According to HSE06, ordered Ta0.5Nb0.5W (Immm) has a volume of the unit cell (8 atoms) of 133.3 Å³.